First-principles data

Formula & Symmetry & System & Theory & DOS within ~0.2 eV of EF [states/eV per atom] & Average vF [10⁵ m/s] & Strain energy per atom [meV atom⁻¹] & σ (uniaxial, tension positive) [GPa] \\
\hline
fluorite-type CoSi2 & Fm-3m & -0.75% uniaxial strain along [001] & PBE+rVV10L & 0.348 & 7.397 & 0.291 & -0.986 \\